First-principles data

1. tetragonal Ba2ZrTiO6 (P4mm, no. 99): MACE-MPA-0+D3(BJ) (machine-learned potential) volume of the unit cell 140.5 Å³, number of formula units Z 1
2. orthorhombic Ag2SiS3 (Cmc21, no. 36): DFT (r2SCAN) volume of the unit cell (24 atoms) 511.5 Å³